DFT results

r2SCAN+rVV10 run on barium silver telluride (BaAg2Te2) in P-1 finished: energy offset between the first and second valence bands = 0.08 eV
G0W0 with spin-orbit coupling run on CuAu-ordered GaAlAs2 in P-4m2 finished: calculated bandgap = 1.99 eV
HSE06 run on Al2MgO4 glass, N_i defect, arithmetic mean over sites (remark: this method failed its lab check; a learned potential made the glass) finished: effective on-site correlation energy U at charge 0 = 0.25 eV, effective on-site correlation energy U at charge -1 = 0.91 eV, effective on-site correlation energy U at charge -2 = -0.27 eV
LDA run on B20 NiSi in P2_13 finished: calculated bandgap = 0.00 eV [experiment: NiSi (Pnma): band gap 0 eV (metallic, no gap)]
HSE06 run on CsCN5 in P2_1/c finished: calculated bandgap = 3.56 eV
r2SCAN+U run on copper cobalt oxide (CuCoO3) in R-3, evaluated at temperature T = 300 K finished: phonon thermal conductivity (κ_ph) = 37 W/m·K, lattice thermal conductivity without isotope scattering = 37 W/m·K, lattice thermal conductivity κ_L for 100 nm grains = 17 W/m·K, lattice contribution to the thermal diffusivity = 11 mm²/s, C_V = 3.29 MJ/(m³ K), anharmonic phonon line width in % of frequency (heat-capacity-weighted average) = 0.57
r2SCAN run on intermetallic BaCuAl in Pnma finished: energy width ΔE of the hyperbolic window = 0.00 eV, mean imaginary dielectric constant ε₂ due to interband transitions at wavelengths of 800 to 2500 nm = 36
r2SCAN run on GdB2/InP(001) stack finished: specific interface energy γ_i = -0.32 J/m²
r2SCAN+rVV10 run on C24H22N2O22V2 in P-1 finished: cell volume per atom = 9.5 Å3/atom
r2SCAN run on La10Sn3Bi3 in P-62m finished: stiffness matrix element C11 = 94.4 GPa, stiffness matrix element C12 = 35.9 GPa, stiffness matrix element C13 = 25.8 GPa, stiffness matrix element C33 = 78.0 GPa, stiffness matrix element C44 = 24.9 GPa
r2SCAN run on TaIrGe in F-43m finished: cell volume per atom = 17.9 Å3/atom
LDA run on Cd2Zn2S3Se in Amm2 finished: calculated width of the largest electronic gap close to E_F = 0.765 eV, calculated energy gap between occupied and unoccupied states = 0.765 eV
r2SCAN run on barium lanthanum manganese nitride (BaLa2MnN4) in Cmcm finished: elastic shear modulus = 46.3 GPa, E-modulus = 120 GPa, Poisson's coefficient ν = 0.30, theoretical density = 6.16 g/cm^3, bulk modulus under hydrostatic loading = 99.3 GPa, Ranganathan–Ostoja-Starzewski anisotropy index = 0.41
r2SCAN run on europium indium iridium germanide (EuIn2Ir4Ge4) in I-42m, (100) slab, 10.4 Å thick finished: average DOS within approximately ±0.2 eV of the Fermi level = 0.666 states/eV per atom, spin polarization P close to the Fermi level = 40.97 %, highest spin magnetic moment among all atomic sites = 6.931 Bohr magnetons
r2SCAN+rVV10 run on tantalum molybdenum selenide (Ta4MoSe10) in R3m finished: cell volume per atom = 21.9 Å3/atom
r2SCAN+rVV10 and r2SCAN run on ZnSnSbP in Cc finished: stiffness matrix element C11 = 113 GPa, stiffness matrix element C12 = 25.3 GPa, stiffness matrix element C13 = 46.3 GPa, stiffness matrix element C22 = 113 GPa, stiffness matrix element C23 = 46.4 GPa, stiffness matrix element C33 = 92.2 GPa
r2SCAN run on Hf3GeO8 in P-43m finished: shortest Ge–O distance = 1.78 angstrom, shortest Hf–O distance = 2.08 angstrom
r2SCAN run on intermetallic HfNiRuGa in F-43m finished: compression modulus = 189 GPa
r2SCAN+rVV10 run on Ga2Te2Se in Cc, evaluated at temperature T = 600 K finished: percentage ratio of third-order to harmonic forces under classical thermal sampling = 26, percentage share of four-phonon interactions in the scattering of heat-conducting phonons = 25, coherences' conductivity κ_C as a percentage of total lattice thermal conductivity = 10
PBEsol+DMFT run on intermetallic FeRhAl2 in P4/mmm finished: largest screened d-shell local moment in the paramagnetic phase = 0.421 Bohr magnetons, max. instantaneous d moment = 1.657 Bohr magnetons, mass enhancement factor = 1.489
r2SCAN run on nickel gallium silicide (Ni4GaSi) in Pmc2_1 finished: calculated bandgap = 0.00 eV
r2SCAN+U run on strontium copper fluoride (SrCuF4) in I4/mcm finished: theoretical density = 4.45 g/cm^3, formation energy with respect to competing phases = -9 meV/atom
r2SCAN run on NpSi in Cmcm, (021) surface, ending in Np over Si finished: isotropic surface stress f (tensile positive) = 1.3 N/m
SevenNet-0+D3(BJ) (machine-learned potential) run on Ba2CdTeO6 in R-3 finished: formation energy = -2.07 eV/atom
DD-RSH-CAM run on La2LuAlS6 in R3 finished: calculated minimum vertical band gap = 3.648 eV
r2SCAN+rVV10 run on rubidium cerium scandium sulfide (Rb3Ce2ScS6) in C2/m finished: hole mass along the b-axis = 33 m0, m_h* along a = 34 m0
r2SCAN run on intermetallic CaPt5Sn2 in Immm finished: principal EFG component V_zz at the Ca site = 2.13 ×10²¹ V/m², Ca-site field-gradient asymmetry parameter = 0.26, modulus of the calcium nuclear quadrupole coupling e²Qq/h = 2.10 MHz, highest NQR transition frequency for Ca = 0.446 MHz, principal EFG component V_zz at the Sn site = 14.4 ×10²¹ V/m², Sn-site field-gradient asymmetry parameter = 0.58
r2SCAN+rVV10 run on rubidium cobalt telluride (Rb2CoTe2) in Ibam finished: principal EFG component V_zz at the Rb site = -2.01 ×10²¹ V/m², Rb-site field-gradient asymmetry parameter = 0.70, modulus of the rubidium nuclear quadrupole coupling e²Qq/h = 6.49 MHz, highest NQR transition frequency for Rb = 3.50 MHz, principal EFG component V_zz at the Co site = 1.39 ×10²¹ V/m², Co-site field-gradient asymmetry parameter = 0.72
r2SCAN run on intermetallic Sr7La in Fm-3m finished: ω_p = 2.05 eV, v_F,rms = 3.30 ×10⁵ m/s, ρ_0 × λ = 40.2 ×10⁻¹⁶ Ω m², degree of transport spin polarisation = -47 %
r2SCAN+rVV10 run on lanthanum niobium fluoride (LaNbF7) in P2_1/c finished: theoretical density = 5.46 g/cm^3, formation energy with respect to competing phases = 1 meV/atom, cohesive energy = 5.75 eV/atom
MS2 run on palladium tin phosphide (PdSn3P4) in Fmm2 finished: calculated bandgap = 0.00 eV
r2SCAN run on La4CuAl3O12 in Im-3m finished: stiffness matrix element C11 = 362 GPa, stiffness matrix element C12 = 127 GPa, stiffness matrix element C44 = 146 GPa